Computed values

Q: What does r²SCAN give for Pt2RhS4 (Imma)?
A: The field gradient Vzz (Rh) is -4.41 ×10²¹ V/m² and the field gradient's asymmetry (Rh) is 0.16.